First-principles data

We ran LAK on Mg4AlNbO8 [F-43m] and found that its cell volume (56 atoms) is 587.1 Å³. When Ti3GaC [P4/mbm] is calculated with DFT-PBEsol, the unit-cell volume is 139.4 Å³ and the number of formula units Z is 2. We ran DFT-PBEsol on ordered Sn0.25Ge0.25Si0.5O2 [C2/m] and found that its unit cell volume is 222.0 Å³ and its number of atoms in the cell is 24. When chalcopyrite AgInS2 [I-42d] is calculated with PET-OMAD-S (machine-learned potential), the unit cell volume is 382.3 Å³ and the number of formula units Z is 4.